According to PET-OMAD-S+D3(BJ) (machine-learned potential), cubic double perovskite Ba2MgWO6 has an average κL at room temperature of 7.486 W/m·K and a directionally averaged lattice thermal conductivity at room temperature without isotope scattering of 7.591 W/m·K. At the PET-OMAD-S (machine-learned potential) level, MgZnO2 in P3m1 (+4.5% [0001] uniaxial strain) shows an average κL at room temperature of 38.04 W/m·K, a lattice thermal conductivity perpendicular to the c axis at room temperature of 41.86 W/m·K, a lattice contribution to the c-axis thermal conductivity at room temperature of 30.41 W/m·K and a directionally averaged lattice thermal conductivity at room temperature without isotope scattering of 40.92 W/m·K. At the PET-OMAD-S (machine-learned potential) level, InAl2P3 in I-4m2 shows an average κL at room temperature of 26.98 W/m·K, a lattice thermal conductivity perpendicular to the c axis at room temperature of 31.27 W/m·K and a directionally averaged lattice thermal conductivity at room temperature without isotope scattering of 27.03 W/m·K. At the PET-OMat-S (machine-learned potential) level, sphalerite ZnSe shows an average κL at room temperature of 15.88 W/m·K and a directionally averaged lattice thermal conductivity at room temperature without isotope scattering of 16.73 W/m·K. In the lab, it shows a thermal conductivity of 18 W/(m K) (polycrystal, CVD). According to PET-OMat-S (machine-learned potential), Al6P5N in P31m has an average κL at room temperature of 46.60 W/m·K, a lattice thermal conductivity perpendicular to the c axis at room temperature of 46.65 W/m·K, a lattice contribution to the c-axis thermal conductivity at room temperature of 46.49 W/m·K and a directionally averaged lattice thermal conductivity at room temperature without isotope scattering of 46.60 W/m·K. At the PET-OMat-S (machine-learned potential) level, AlB2N3 in I-4m2 (-1% biaxial strain parallel to (100)) shows an average κL at room temperature of 181.8 W/m·K, a lattice thermal conductivity perpendicular to the c axis at room temperature of 210.7 W/m·K and a directionally averaged lattice thermal conductivity at room temperature without isotope scattering of 194.9 W/m·K. At the PET-MAD-S 1.6 (machine-learned potential) level, wurtzite ZnO in P6_3mc (+1.6% biaxial strain parallel to (0001)) shows an average κL at room temperature of 51.95 W/m·K, a lattice thermal conductivity perpendicular to the c axis at room temperature of 49.11 W/m·K, a lattice contribution to the c-axis thermal conductivity at room temperature of 57.62 W/m·K and a directionally averaged lattice thermal conductivity at room temperature without isotope scattering of 57.57 W/m·K. As measured, unstrained ZnO (P63mc) has a thermal conductivity of 54 W/(m K) (single crystal, along c, 300 K). As measured, unstrained ZnO (wurtzite, P63mc) has a thermal conductivity of 0.54 W/(cm K), or 54 W/(m K) (300 K) and a thermal conductivity of 60 W/(m K) (in the basal plane). According to DFT-PBEsol, zinc-blende SiGe (external pressure of 1 GPa) has an average κL at room temperature of 106.0 W/m·K and a directionally averaged lattice thermal conductivity at room temperature without isotope scattering of 143.6 W/m·K. At the PET-OMat-S (machine-learned potential) level, GaAl3As4 in P3m1 shows an average κL at room temperature of 36.64 W/m·K, a lattice thermal conductivity perpendicular to the c axis at room temperature of 40.74 W/m·K, a lattice contribution to the c-axis thermal conductivity at room temperature of 28.45 W/m·K and a directionally averaged lattice thermal conductivity at room temperature without isotope scattering of 36.94 W/m·K. According to PET-MAD-S 1.6 (machine-learned potential), B2AsSb in R3m (+3% biaxial strain in the (11-20) plane) has an average κL at room temperature of 209.4 W/m·K, a lattice thermal conductivity perpendicular to the c axis at room temperature of 251.7 W/m·K, a lattice contribution to the c-axis thermal conductivity at room temperature of 124.6 W/m·K and a directionally averaged lattice thermal conductivity at room temperature without isotope scattering of 260.6 W/m·K. According to PET-MAD-S 1.6+D3(BJ) (machine-learned potential), sphalerite-type CdTe has an average κL at room temperature of 5.427 W/m·K and a directionally averaged lattice thermal conductivity at room temperature without isotope scattering of 5.551 W/m·K. In experiments on it, the thermal conductivity is 5.85 W/(m K) (sphalerite, 300 K). According to PET-OMat-S (machine-learned potential), antifluorite Rb2S in Fm-3m (-1.2% biaxial strain parallel to (110)) has an average κL at room temperature of 2.047 W/m·K and a directionally averaged lattice thermal conductivity at room temperature without isotope scattering of 2.056 W/m·K. According to PET-OMAD-S (machine-learned potential), GaAlAs2 in P3m1 (+2.4% [0001] uniaxial strain) has an average κL at room temperature of 28.01 W/m·K, a lattice thermal conductivity perpendicular to the c axis at room temperature of 29.94 W/m·K, a lattice contribution to the c-axis thermal conductivity at room temperature of 24.16 W/m·K and a directionally averaged lattice thermal conductivity at room temperature without isotope scattering of 28.41 W/m·K. Experimentally, unstrained Al0.5Ga0.5As (alloy, F-43m) has a thermal conductivity of 11 W/(m K) (alloy). At the PET-MAD-S 1.6 (machine-learned potential) level, MgCdS2 in P-4m2 shows an average κL at room temperature of 11.83 W/m·K, a lattice thermal conductivity perpendicular to the c axis at room temperature of 13.12 W/m·K, a lattice contribution to the c-axis thermal conductivity at room temperature of 9.253 W/m·K and a directionally averaged lattice thermal conductivity at room temperature without isotope scattering of 12.27 W/m·K. According to PET-OMAD-S+D3(BJ) (machine-learned potential), Nowotny–Juza LiZnN (+1.5% biaxial strain parallel to (111)) has an average κL at room temperature of 15.62 W/m·K, a lattice thermal conductivity perpendicular to the c axis at room temperature of 15.54 W/m·K, a lattice contribution to the c-axis thermal conductivity at room temperature of 15.76 W/m·K and a directionally averaged lattice thermal conductivity at room temperature without isotope scattering of 18.22 W/m·K. According to PET-OMat-S (machine-learned potential), MgHgS2 in P-4m2 (+1% biaxial strain parallel to (001)) has an average κL at room temperature of 2.543 W/m·K, a lattice thermal conductivity perpendicular to the c axis at room temperature of 3.154 W/m·K, a lattice contribution to the c-axis thermal conductivity at room temperature of 1.320 W/m·K and a directionally averaged lattice thermal conductivity at room temperature without isotope scattering of 2.580 W/m·K.